{"formula": "Ba2In2Zn3", "sg": "C2/m, #12", "xc": "r²SCAN", "energy above hull [meV/atom]": 92, "cohesive energy [eV/atom]": 2.24, "states at Fermi level [per eV per atom]": 0.74, "unenhanced Sommerfeld coefficient [mJ/(mol K²)]": 12.11, "density [g/cm³]": 5.59}
{"formula": "As6Ba5Ga2", "sg": "Pbam, #55", "xc": "r2SCAN+rVV10", "energy above hull [meV/atom]": 57, "cohesive energy [eV/atom]": 3.85, "states at Fermi level [per eV per atom]": 0.05, "unenhanced Sommerfeld coefficient [mJ/(mol K²)]": 1.4, "density [g/cm³]": 5.29}
{"formula": "AlDy2Ni2", "sg": "Immm, #71", "xc": "r²SCAN", "energy above hull [meV/atom]": 0.0, "states at Fermi level [per eV per atom]": 0.56, "unenhanced Sommerfeld coefficient [mJ/(mol K²)]": 6.60, "density [g/cm³]": 8.48}
{"formula": "Mg2Sn3", "sg": "Imma", "xc": "r²SCAN", "energy above hull [meV/atom]": 150, "cohesive energy [eV/atom]": 2.65, "states at Fermi level [per eV per atom]": 0.39, "unenhanced Sommerfeld coefficient [mJ/(mol K²)]": 4.65, "density [g/cm³]": 5.28, "formation energy with spin-orbit coupling [eV/atom]": -0.004}